| formula | symmetry | system | functional | bulk modulus [GPa] |
|---|---|---|---|---|
| orthorhombic Sr₂NiAu | Amm2 | - | r2SCAN meta-GGA | 38 |
| tetragonal ScAl | P4/mmm | - | r2SCAN meta-GGA | 81 |
| orthorhombic ScVAl | Imma | - | r2SCAN meta-GGA | 92 |
| rhombohedral AgHg₆F₁₂ | R-3 | - | r2SCAN meta-GGA | 77 |
| monoclinic Sr₂Mg₂Au₂SiGe₃ | C2 | - | PET-OMat-S (machine-learned potential) | 60 |
| stannite Cu₂CdSiTe₄ | - | - | r²SCAN+rVV10 | 57 |
| monoclinic RbEuAsS₃ | P2₁/c | - | r²SCAN+rVV10 | 27 |
| tetragonal Mn₅Fe₂Co₇ | P4/mmm | - | DFT (PBEsol) | 220 |
| double perovskite NiMnIn₂O₆ | - | - | r²SCAN+U | 194 |
| hexagonal Ba₅Ga₂Al₃Ge | P-6m2 | - | r2SCAN meta-GGA | 35 |
| LaTm3S6 | P21/m | - | r2SCAN meta-GGA | 79 |
| Ti8Ni3Ru | P4/mmm | - | r2SCAN meta-GGA | 157 |
| Y2AuSi2 | C2/m | - | r2SCAN meta-GGA | 100 |
| tetragonal BaMnGa₂Ge | P4/mmm | - | r2SCAN meta-GGA | 53 |
| tetragonal NiPtZn₆ | P4/mmm | 1 + 1 superlattice | PET-OMat-S (machine-learned potential) | 119 |
| orthorhombic V₃B₄ | Immm | - | r2SCAN meta-GGA | 292 |